First-principles data

r2SCANh gives AgPbF6 [P-1] a conventional cell volume (8 atoms) of 122.2 Å³ and a volume per atom of 15.27 Å³. OFR2 predicts that Sb2O2S [No. 58] has a unit cell volume (10 atoms) of 166.5 Å³. DFT-r2SCAN gives CaAg4Al6 [No. 187] a cell volume V (Z = 1) of 201.7 Å³. r2SCAN+rVV10 gives RbYSe2 [No. 194] a unit cell volume (8 atoms) of 241.0 Å³. DFT-PBE gives Pr2Cu9Mn3As7 [No. 6] a unit cell volume of 341.9 Å³, a number of atoms in the cell of 21 and a volume per atom of 16.28 Å³. DFT-r2SCAN gives CaTa2Ru3 [P4/mmm] a unit cell volume (Z = 1) of 103.0 Å³. DFT-r2SCAN predicts that InAl2GaO6 [No. 8] has a conventional cell volume of 215.8 Å³ and a number of formula units Z of 2. DFT-r2SCAN gives Li2FeF4 [No. 2] a cell volume (35 atoms) of 350.7 Å³. r2SCAN+rVV10 gives K2CrCl4 [No. 14] a volume of the unit cell of 375.6 Å³ and a number of atoms in the cell of 14. DFT-r2SCAN gives Ta2MoSi6 [No. 21] a cell volume of 252.9 Å³ and a number of formula units Z of 2. DFT-r2SCAN gives Zr3PS3 [No. 214] a volume of the unit cell of 1132 Å³, a number of formula units Z of 8 and a volume per atom of 20.22 Å³. r2SCAN+U predicts that Al2Mo4O9 [No. 150] has a conventional cell volume of 321.0 Å³ and a number of formula units Z of 2.